tetragonal KRh₁₄Te₂ (P4/mmm)
functional: r2SCAN+rVV10
rigidity modulus: 70 GPa
elastic modulus (E): 174 GPa

Ba2Pd4InGe3 (P-4m2)
functional: DFT-r2SCAN
rigidity modulus: 21.9 GPa
elastic modulus (E): 60.1 GPa
Poisson's ratio (μ): 0.37
theoretical density: 7.86 g/cc
bulk modulus of elasticity: 79.6 GPa
universal anisotropy: 1.2

trigonal CaY₅P₂S₄ (P3̄m1)
functional: DFT-r2SCAN
rigidity modulus: 58 GPa
elastic modulus (E): 142 GPa

SrCuP (P63/mmc)
functional: DFT-r2SCAN
rigidity modulus: 52 GPa
elastic modulus (E): 125 GPa

HfTa3Mn8 (P3m1)
functional: DFT-r2SCAN
rigidity modulus: 103 GPa
elastic modulus (E): 230 GPa
Poisson's ratio (μ): 0.12
theoretical density: 11 g/cc
bulk modulus of elasticity: 99.6 GPa
universal anisotropy: 0.01

monoclinic RbSb₂O₄(PO₄) (C2/c)
functional: DFT-r2SCAN
rigidity modulus: 56.3 GPa
elastic modulus (E): 140 GPa
Poisson's ratio (μ): 0.24
theoretical density: 4.83 g/cc
bulk modulus of elasticity: 88.1 GPa
universal anisotropy: 0.28

cubic CaLaB₁₂ (Fm3̄m)
functional: DFT-r2SCAN
rigidity modulus: 117 GPa
elastic modulus (E): 286 GPa
Poisson's ratio (μ): 0.22
theoretical density: 3.60 g/cc
bulk modulus of elasticity: 169 GPa
universal anisotropy: 1.7

C7H6CuMo2N4O7 (P-1)
functional: r2SCAN+rVV10
rigidity modulus: 20.2 GPa
elastic modulus (E): 51.0 GPa
Poisson's ratio (μ): 0.26
theoretical density: 3.13 g/cc
bulk modulus of elasticity: 33.9 GPa
universal anisotropy: 2.4